Experimental results

NaF (NaCl type, Fm-3m, 8 atoms per cell) by measurement -> unit cell volume 99.25 Å³, or 12.41 Å³ per atom